indium copper oxide (InCuO) (Cmme) by MACE-MPA-0 (machine-learned potential) → conventional cell volume (Z = 4) 212.1 Å³
BaAu11Ga intermetallic (C2/m) by r²SCAN → conventional cell volume 510.4 Å³, number of atoms in the cell 26, volume per atom 19.63 Å³
YSc2In2N5 (R3m) by MACE-MPA-0 (machine-learned potential) → conventional cell volume (hexagonal axes, 30 atoms) 384.1 Å³, volume per atom 12.80 Å³
calcium gold tin nitride (Ca4AuSnN2) (Amm2) by MACE-MPA-0 (machine-learned potential) → conventional cell volume (Z = 2) 337.0 Å³